When AlCa2F7 (Pnma, no. 62) is calculated with DFT-HSE06, the computed band gap is 9.60 eV.

When AlCaLiN2 (P2_1/c, no. 14) (at 300 K) is calculated with DFT-r2SCAN, the phononic part of the thermal conductivity for heat flow along the crystallographic a axis is 9.2 W/(m K), the b-direction phonon thermal conductivity kph is 9.9 W/(m K) and the phonon thermal conductivity parallel to c is 10 W/(m K).

When BeYb2Si3 (Fmmm, no. 69) is calculated with DFT-r2SCAN, the bare conduction-electron plasma energy Ep is 3.42 eV, the minimum unscreened plasma energy over polarizations is 2.98 eV, the energy of the lowest plasmon mode is 15.45 eV, the fraction of incident sunlight absorbed by an opaque specimen is 51 %, the light transmittance τv of a 10 nm layer is 31 % and the spectral width of the indefinite-permittivity range is 0.00 eV.

We ran DFT-HSE06 on lanthanum-site zirconium in La2Si2O7 (C2/m, no. 12) and found that its donor level (0/+) above Ev is 5.22 eV, its donor level (0/+) below Ec is 1.00 eV, its acceptor level (-/0) above Ev is 6.22 eV and its acceptor level (-/0) below Ec is 0.01 eV.

When Al3VSc2 (R-3m, no. 166) is calculated with DFT-r2SCAN, the absolute value of the nuclear quadrupole coupling constant of vanadium is 0.744 MHz, the V NQR frequency ν_NQR (highest line) is 0.159 MHz, the Al-site Vzz is -2.56 ×10²¹ V/m², the (Vxx − Vyy)/Vzz at the Al site is 0.06, the absolute value of the nuclear quadrupole coupling constant of aluminum is 9.06 MHz and the Al NQR frequency ν_NQR (highest line) is 2.72 MHz.

When the HfCu2S2Se(001) surface (C2/m, no. 12) (6.6 Å film) is calculated with r2SCAN+rVV10, the VBM depth below vacuum is 4.51 eV.

We ran HSE06 + SOC on n-type carriers in ordered MgTe0.75Se0.25 (P-4m2, no. 115) and found that its absolute Seebeck coefficient S(T = 900 K) at doping level N = 1e+18 cm⁻³ is -453 uV/K, its absolute Seebeck coefficient S(T = 900 K) at doping level N = 1e+19 cm⁻³ is -261 uV/K and its absolute Seebeck coefficient S(T = 900 K) at doping level N = 1e+20 cm⁻³ is -111 uV/K.

We ran DFT-r2SCAN on trigonal W2ZrO8 and found that its formation energy from the elements is -2.65 eV per atom.

We ran SevenNet-l3i5 (machine-learned potential) on ZnNbTi2 (Cmmm, no. 65) and found that its Γ-point frequency of the computational cell's topmost phonon branch is 213.7 cm-1.

We ran r2SCAN+rVV10 on Cd2Sr2NaSb3 (Pnma, no. 62) and found that its E_above_hull is 0.0 meV/atom, its cohesive energy Ec is 2.82 eV per atom, its volumetric mass density is 5.38 g cm⁻³ and its formation enthalpy with spin-orbit coupling is -0.813 eV per atom.

When C7H5AgN2 (P2_1/c, no. 14) is calculated with r2SCAN+rVV10, the elastic constant C11 is 21.0 GPa, the elastic constant C12 is 16.5 GPa, the elastic constant C13 is 24.5 GPa, the elastic constant C22 is 19.7 GPa, the elastic constant C23 is 16.0 GPa and the elastic constant C33 is 89.9 GPa.

When GaPuSb2 (C222_1, no. 20) is calculated with DFT-r2SCAN, the bulk elastic modulus is 62 GPa.